[PET-MAD-S 1.6 (machine-learned potential)] Hf3Mo2Pd (P4/mmm): lowest q = 0 optical phonon frequency ν_opt (minus sign if imaginary) = 62.00 cm⁻¹
[PBEsol] MgPb2S2Se (I4/mmm), at 8 GPa: lowest q = 0 optical phonon frequency ν_opt (minus sign if imaginary) = 33.72 cm⁻¹
[HISS] kotulskite (palladium monotelluride) (P63/mmc, No. 194), [0001] axis strained by -2.25%, remaining dimensions unchanged: lowest q = 0 optical phonon frequency ν_opt (minus sign if imaginary) = 78.45 cm⁻¹
[PET-MAD-S 1.6 (machine-learned potential)] Sc4As3Te (Cmmm, No. 65): lowest q = 0 optical phonon frequency ν_opt (minus sign if imaginary) = 89.94 cm⁻¹
[PBEsol] BaEu3Zn2 (P4mm, No. 99): lowest q = 0 optical phonon frequency ν_opt (minus sign if imaginary) = 36.18 cm⁻¹
[HSE06] YMoGe (P4/nmm, No. 129): lowest q = 0 optical phonon frequency ν_opt (minus sign if imaginary) = 107.9 cm⁻¹
[PBEsol] TiW2Pt2Al3 (P4mm): lowest q = 0 optical phonon frequency ν_opt (minus sign if imaginary) = 54.94 cm⁻¹
[r2SCAN] LaY3Sb2Se2 (Pm, No. 6): lowest q = 0 optical phonon frequency ν_opt (minus sign if imaginary) = 67.23 cm⁻¹
[PBEsol] Ba2CaAl (P4/mmm, No. 123): lowest q = 0 optical phonon frequency ν_opt (minus sign if imaginary) = 66.99 cm⁻¹, phonon-limited in-plane resistivity ρab at 300 K = 51.03 μΩ cm, c-axis electron-phonon resistivity at 300 K = 115.6 μΩ cm, electron-phonon coupling constant λ = 0.376, 300 K electron mean free path = 4.903 nm
[r2SCAN] Y2TeH4 (R-3m, No. 166): lowest q = 0 optical phonon frequency ν_opt (minus sign if imaginary) = 107.4 cm⁻¹, ε∞ (isotropic average) = 8.265, direction-averaged n(0) = 2.875
[r2SCAN+D3(BJ)] Hf2TiS5Se (Cm, No. 8), +4.5% uniaxial strain parallel to [100]: lowest q = 0 optical phonon frequency ν_opt (minus sign if imaginary) = -38.26 cm⁻¹
[PBEsol] C (Fd-3m), +3% biaxial strain in the (110) plane, other dimensions held: lowest q = 0 optical phonon frequency ν_opt (minus sign if imaginary) = 1194 cm⁻¹, ε∞ (isotropic average) = 5.992, direction-averaged n(0) = 2.448; vs observed: unstrained C (diamond, Fd-3m): electronic permittivity 5.5, refractive index 2.417 (average index)